Calculated properties

1. rhombohedral MnNa₂GeF₆ [R3]: r2SCAN+U shifted to the HSE06 gap static refractive index n(0) 1.57, ε∞ 2.47, refractive index at a wavelength of 589 nm 1.60, birefringence Δn at long wavelengths 0.003, 589 nm birefringence 0.001, Abbe coefficient 33
2. monoclinic Lu₆BaGe₇O₂₄ [P2₁/m]: r2SCAN shifted to the HSE06 gap static refractive index n(0) 1.79, ε∞ 3.20, refractive index at a wavelength of 589 nm 1.81, birefringence Δn at long wavelengths 0.019, 589 nm birefringence 0.020, Abbe coefficient 54
3. monoclinic IrBr₂Cl₆ [C2/c]: r2SCAN+rVV10 shifted to the HSE06 gap static refractive index n(0) 2.39, ε∞ 5.73, refractive index at a wavelength of 589 nm 2.35, birefringence Δn at long wavelengths 0.456, 589 nm birefringence 0.770, photon energy hν at the 1 per micron onset of direct absorption 0.98 eV
4. KTl2VCl6 [R-3]: r2SCAN+U+rVV10 shifted to the HSE06 gap static refractive index n(0) 1.87, ε∞ 3.48, refractive index at a wavelength of 589 nm 1.91, birefringence Δn at long wavelengths 0.009, 589 nm birefringence 0.016, Abbe coefficient 24
5. monoclinic zinc bichromate (ZnCr₂O₇) [P2₁]: r2SCAN shifted to the HSE06 gap static refractive index n(0) 2.01, ε∞ 4.02, refractive index at a wavelength of 589 nm 2.10, birefringence Δn at long wavelengths 0.025, 589 nm birefringence 0.020, Abbe coefficient 14
6. monoclinic La₂BaF₈ [C2/m]: r2SCAN shifted to the HSE06 gap static refractive index n(0) 1.55, ε∞ 2.41, refractive index at a wavelength of 589 nm 1.56, birefringence Δn at long wavelengths 0.026, 589 nm birefringence 0.027, Abbe coefficient 93
7. KMn(HCO2)3 [C2/c]: r2SCAN+U shifted to the HSE06 gap static refractive index n(0) 1.56, ε∞ 2.44, refractive index at a wavelength of 589 nm 1.58, birefringence Δn at long wavelengths 0.100, 589 nm birefringence 0.106, Abbe coefficient 48
8. trigonal Zn₂NaCs₃F₈ [P-3m1]: r2SCAN shifted to the HSE06 gap static refractive index n(0) 1.47, ε∞ 2.15, refractive index at a wavelength of 589 nm 1.48, birefringence Δn at long wavelengths 0.012, 589 nm birefringence 0.012, Abbe coefficient 84
9. tetragonal CuSr₂O₂IBr [I4mm]: r2SCAN+rVV10 shifted to the HSE06 gap static refractive index n(0) 2.11, ε∞ 4.47, refractive index at a wavelength of 589 nm 2.32, birefringence Δn at long wavelengths 0.247, 589 nm birefringence 0.480, photon energy hν at the 1 per micron onset of direct absorption 2.57 eV
10. trigonal TiPmSbO₆ [P-31c]: r2SCAN shifted to the HSE06 gap static refractive index n(0) 1.99, ε∞ 3.97, refractive index at a wavelength of 589 nm 2.04, birefringence Δn at long wavelengths 0.078, 589 nm birefringence 0.085, Abbe coefficient 31
11. cubic FeGdNaH₆ [F-43m]: r2SCAN shifted to the HSE06 gap static refractive index n(0) 2.12, ε∞ 4.48, refractive index at a wavelength of 589 nm 2.18, Abbe coefficient 25, photon energy hν at the 1 per micron onset of direct absorption 3.89 eV, calculated energy difference ΔE (absorption onset minus band gap) 0.09 eV
12. triclinic C₁₁H₁₃CrNO₅S [P-1]: r2SCAN+rVV10 shifted to the HSE06 gap static refractive index n(0) 1.91, ε∞ 3.66, refractive index at a wavelength of 589 nm 2.02, birefringence Δn at long wavelengths 0.191, 589 nm birefringence 0.298, Abbe coefficient 9.7
13. trigonal PdK₂As₂Se₆ [P-3]: r2SCAN+rVV10 shifted to the HSE06 gap static refractive index n(0) 3.23, ε∞ 10.5, refractive index at a wavelength of 589 nm 3.99, birefringence Δn at long wavelengths 0.718, 589 nm birefringence 0.851, photon energy hν at the 1 per micron onset of direct absorption 1.20 eV
14. gallium(III) antimonide (GaSb): r2SCAN+rVV10 shifted to the HSE06 gap static refractive index n(0) 3.70, ε∞ 13.7, refractive index at a wavelength of 589 nm 5.01, photon energy hν at the 1 per micron onset of direct absorption 0.94 eV, calculated energy difference ΔE (absorption onset minus band gap) 0.06 eV, photon energy hν at the 10 per micron onset of direct absorption 1.98 eV; vs measured: refractive index = 3.7 (single crystal, at 4300 nm), electronic permittivity = 14.44 (zincblende, 4 K, infrared reflectivity)
15. C18H20N4 [P-1]: r2SCAN+rVV10 shifted to the HSE06 gap static refractive index n(0) 1.76, ε∞ 3.09, refractive index at a wavelength of 589 nm 1.80, birefringence Δn at long wavelengths 0.421, 589 nm birefringence 0.479, Abbe coefficient 24
16. orthorhombic GaFeMnO₄ [Imma]: r2SCAN+U shifted to the HSE06 gap static refractive index n(0) 2.12, ε∞ 4.48, refractive index at a wavelength of 589 nm 2.25, birefringence Δn at long wavelengths 0.018, 589 nm birefringence 0.046, photon energy hν at the 1 per micron onset of direct absorption 2.46 eV